At the GGA-PBEsol level, Ti2NbNi3Cu3Al3 [Imm2, orthorhombic] shows a unit-cell volume of 310.9 Å³ and a number of formula units Z of 2. At the GGA-PBEsol level, Sr2GdO4 [Pbam, orthorhombic] shows a conventional cell volume (Z = 2) of 219.4 Å³ and a volume per atom of 15.67 Å³. According to r²SCAN+D3(BJ), HfTiTe4 [Imma, orthorhombic] has a unit cell volume of 704.0 Å³ and a number of atoms in the cell of 24. According to GGA-PBEsol, LaLuO3 [Pnma] has a volume of the unit cell (20 atoms) of 287.4 Å³. At the vdW-DF-cx level, Cs3AgO2 [Ibam, orthorhombic] shows a unit-cell volume (24 atoms) of 660.6 Å³. According to revPBE+D3(BJ), zinc blende CdSe has a cell volume (Z = 4) of 226.8 Å³ and a volume per atom of 28.35 Å³. At the revTPSS level, breithauptite (NiSb) shows a unit cell volume (Z = 2) of 68.28 Å³. At the GGA-PBE level, Ge4TeSe3 [R3m, rhombohedral] shows a unit cell volume (hexagonal axes, 24 atoms) of 601.1 Å³. At the r²SCAN level, Ni2AlSi2 [P-3m1, trigonal] shows a unit cell volume (Z = 1) of 62.55 Å³ and a volume per atom of 12.51 Å³. At the GGA-PBEsol level, Ge2SnSiO8 [Imm2, orthorhombic] shows a cell volume of 233.2 Å³, a number of formula units Z of 2 and a volume per atom of 9.715 Å³. According to GGA-PBEsol, ZrSiO4 [P2, monoclinic] has a volume of the conventional unit cell (Z = 3) of 303.0 Å³ and a volume per atom of 16.83 Å³. According to PET-OMat-S (machine-learned potential), HfTaNb2N4 [P4mm, tetragonal] has a cell volume V of 89.11 Å³ and a number of atoms in the cell of 8.